K$_{4}$Pa$_{3}$NpN$_{8}$ (R-3m)
functional: DFT-r2SCAN
electron density of states mass: 7.0 m_e
effective density of conduction states at 300 K: 4.7e+20 per cm³
distance to the next conduction band of its spin: 0.05 eV
distance to the conduction bottom of the other spin: 0.37 eV
hole mass: 7.5 m_e
hole density of states mass: 3.2 m_e

LaPd$_{3}$B (P4mm)
functional: DFT-r2SCAN
elastic constant (C11): 198 GPa
elastic constant (C12): 120 GPa
elastic constant (C13): 112 GPa
elastic constant (C33): 197 GPa
elastic constant (C44): 36.3 GPa
elastic constant (C66): 63.3 GPa

Mg3In2S6 (R3)
functional: r2SCAN+rVV10
shear modulus: 17.0 GPa
Young's modulus: 44.5 GPa
Poisson ratio: 0.31
density: 3.07 g/cm³
hydrostatic bulk modulus: 39.1 GPa
universal anisotropy index: 0.08

ScOF (P2$_{1}$/c), electrons in the conduction band
functional: r2SCAN + spin-orbit coupling
remark: The electrons are so heavy that they may hop rather than move in bands, which the calculation assumes
Seebeck coefficient at 300 K (doping 1e+18 per cm³): -784 μV/K
Seebeck coefficient at 300 K (doping 1e+19 per cm³): -586 μV/K
Seebeck coefficient at 300 K (doping 1e+20 per cm³): -388 μV/K
Seebeck coefficient at 300 K (doping 1e+21 per cm³): -192 μV/K

TaW$_{3}$S$_{2}$Se$_{6}$ (P-6m2), substitutional Sb impurity at the Se site (site 1 of 3), 1 of 18 replaced
functional: DFT-r2SCAN
density of states within about 0.4 eV of the Fermi level: 0.198 states/eV per atom

Al3Ga3P4As2 (P3m1)
functional: PET-OMAD-S (machine-learned potential)
volume: 21.1 Å³/atom

Y4Zr3O12 (P-1)
functional: DFT-r2SCAN
density: 5.41 g/cm³
energy above competing phases: -13 meV/atom
cohesive energy: 7.40 eV/atom

MnCoIrGe (F-43m)
functional: DFT-r2SCAN
states at Fermi level with spin-orbit coupling: 0.25 per eV per atom